crystal, symmetry, case, functional, remark, result
As2TeSe2, "C2/m, no. 12", holes, r2SCAN+SOC, "The undoped crystal's own electrons and holes change the coefficient by 10 μV/K or more up to 10¹⁸ per cm³ at 600 K and up to 10¹⁹ at 900 K, and the second set's often at heavier doping and lower temperature too. Those values, of which some even have their sign reversed, hang on the gap, and on giving electrons and holes the same relaxation time. r2SCAN usually makes a gap too narrow. HSE06 gives these bands a gap of 0.91 eV", Seebeck coefficient at 600 K (doping 1e+18 per cm³) 596 μV/K; Seebeck coefficient at 600 K (doping 1e+19 per cm³) 454 μV/K; Seebeck coefficient at 600 K (doping 1e+20 per cm³) 269 μV/K; Seebeck coefficient at 600 K (doping 1e+21 per cm³) 119 μV/K
CuAl3Se5, "P1, no. 1", electrons, r2SCAN+SOC, -, Seebeck coefficient at 600 K (doping 1e+18 per cm³) -462 μV/K; Seebeck coefficient at 600 K (doping 1e+19 per cm³) -282 μV/K; Seebeck coefficient at 600 K (doping 1e+20 per cm³) -162 μV/K; Seebeck coefficient at 600 K (doping 1e+21 per cm³) -55 μV/K
Zn3InGaO6, "R3m, no. 160", electrons, r2SCAN+SOC, -, Seebeck coefficient at 600 K (doping 1e+18 per cm³) -393 μV/K; Seebeck coefficient at 600 K (doping 1e+19 per cm³) -204 μV/K; Seebeck coefficient at 600 K (doping 1e+20 per cm³) -68 μV/K
Ba2Hf3O8, "C2/m, no. 12", holes, HSE06+SOC, -, Seebeck coefficient at 600 K (doping 1e+18 per cm³) 818 μV/K; Seebeck coefficient at 600 K (doping 1e+19 per cm³) 619 μV/K; Seebeck coefficient at 600 K (doping 1e+20 per cm³) 421 μV/K; Seebeck coefficient at 600 K (doping 1e+21 per cm³) 222 μV/K
In2Ti2O7, "C2/m, no. 12", holes, HSE06+SOC, -, Seebeck coefficient at 600 K (doping 1e+18 per cm³) 823 μV/K; Seebeck coefficient at 600 K (doping 1e+19 per cm³) 625 μV/K; Seebeck coefficient at 600 K (doping 1e+20 per cm³) 426 μV/K; Seebeck coefficient at 600 K (doping 1e+21 per cm³) 228 μV/K
TaVO5, "P21/c, no. 14", holes, r2SCAN+SOC, -, Seebeck coefficient at 600 K (doping 1e+18 per cm³) 757 μV/K; Seebeck coefficient at 600 K (doping 1e+19 per cm³) 558 μV/K; Seebeck coefficient at 600 K (doping 1e+20 per cm³) 360 μV/K; Seebeck coefficient at 600 K (doping 1e+21 per cm³) 162 μV/K
Sr3WO6 (tristrontium tungstate), "P21/c, no. 14", holes, HSE06+SOC, "The holes are so heavy that they may hop rather than move in bands, which the calculation assumes", Seebeck coefficient at 600 K (doping 1e+18 per cm³) 815 μV/K; Seebeck coefficient at 600 K (doping 1e+19 per cm³) 617 μV/K; Seebeck coefficient at 600 K (doping 1e+20 per cm³) 418 μV/K; Seebeck coefficient at 600 K (doping 1e+21 per cm³) 218 μV/K
(NH4)2SrFe(CN)6·2H2O, "C2/c, no. 15", holes, HSE06+SOC, "The holes are so heavy that they may hop rather than move in bands, which the calculation assumes", Seebeck coefficient at 600 K (doping 1e+18 per cm³) 797 μV/K; Seebeck coefficient at 600 K (doping 1e+19 per cm³) 599 μV/K; Seebeck coefficient at 600 K (doping 1e+20 per cm³) 400 μV/K; Seebeck coefficient at 600 K (doping 1e+21 per cm³) 204 μV/K
NaLi5Sn4, "R3m, no. 160", holes, HSE06+SOC, -, Seebeck coefficient at 600 K (doping 1e+18 per cm³) -16 μV/K; Seebeck coefficient at 600 K (doping 1e+19 per cm³) -16 μV/K; Seebeck coefficient at 600 K (doping 1e+20 per cm³) -16 μV/K; Seebeck coefficient at 600 K (doping 1e+21 per cm³) -13 μV/K
Ag2In2GeSe6, Cc, electrons, HSE06+SOC, -, Seebeck coefficient at 600 K (doping 1e+18 per cm³) -376 μV/K; Seebeck coefficient at 600 K (doping 1e+19 per cm³) -190 μV/K; Seebeck coefficient at 600 K (doping 1e+20 per cm³) -68 μV/K
NaGaGe2O6, C2/c, holes, r2SCAN+SOC, -, Seebeck coefficient at 600 K (doping 1e+18 per cm³) 787 μV/K; Seebeck coefficient at 600 K (doping 1e+19 per cm³) 589 μV/K; Seebeck coefficient at 600 K (doping 1e+20 per cm³) 392 μV/K; Seebeck coefficient at 600 K (doping 1e+21 per cm³) 205 μV/K
WO3 (tungstic oxide), "P21/c, no. 14", holes, HSE06+SOC, -, Seebeck coefficient at 600 K (doping 1e+18 per cm³) 802 μV/K; Seebeck coefficient at 600 K (doping 1e+19 per cm³) 604 μV/K; Seebeck coefficient at 600 K (doping 1e+20 per cm³) 406 μV/K; Seebeck coefficient at 600 K (doping 1e+21 per cm³) 215 μV/K
ScAlF6, "Fm-3m, no. 225", holes, r2SCAN+SOC, -, Seebeck coefficient at 600 K (doping 1e+18 per cm³) 870 μV/K; Seebeck coefficient at 600 K (doping 1e+19 per cm³) 671 μV/K; Seebeck coefficient at 600 K (doping 1e+20 per cm³) 473 μV/K; Seebeck coefficient at 600 K (doping 1e+21 per cm³) 274 μV/K
Ag2Hf(PO4)2, "P-3, no. 147", electrons, r2SCAN+SOC, -, Seebeck coefficient at 600 K (doping 1e+18 per cm³) -519 μV/K; Seebeck coefficient at 600 K (doping 1e+19 per cm³) -323 μV/K; Seebeck coefficient at 600 K (doping 1e+20 per cm³) -144 μV/K; Seebeck coefficient at 600 K (doping 1e+21 per cm³) -35 μV/K
MgSeO4, Pnma, electrons, HSE06+SOC, -, Seebeck coefficient at 600 K (doping 1e+18 per cm³) -501 μV/K; Seebeck coefficient at 600 K (doping 1e+19 per cm³) -305 μV/K; Seebeck coefficient at 600 K (doping 1e+20 per cm³) -129 μV/K
ScPSe2S2, P-1, holes, HSE06+SOC, -, Seebeck coefficient at 600 K (doping 1e+18 per cm³) 715 μV/K; Seebeck coefficient at 600 K (doping 1e+19 per cm³) 517 μV/K; Seebeck coefficient at 600 K (doping 1e+20 per cm³) 320 μV/K; Seebeck coefficient at 600 K (doping 1e+21 per cm³) 134 μV/K